r²SCAN+U gives CaTi4O8 (C2/m) a magnetization M of 0.15 μ_B/atom.